Calculated properties

formula & space group & system & method & remark & result \\
\hline
ZrNb2Co9 & R-3m & - & r2SCAN & - & net magnetic moment μ 1.14 Bohr magnetons per atom \\
HoNiGe$_3$ & Cmmm & - & r2SCAN & - & plasma energy ħω_p along a 5.0 eV; Drude plasma frequency along b 2.5 eV; c-axis plasma frequency 4.7 eV \\
MgCd2HgTe4 & P-42m & at 1 GPa & PBEsol & - & lowest zone-center optical phonon frequency (negative if imaginary) 21.09 cm⁻¹ \\
KLi2LuSb2 & P-3m1 & Ti at the Lu position (TiLu), 1 out of 4 & rMS-RPBEl & doubtful: the moment doesn't fit the electron count, so bands are partly filled on this k-mesh & net spin magnetic moment per cell 1.181 Bohr magnetons; highest spin magnetic moment among all atomic sites 1.259 Bohr magnetons \\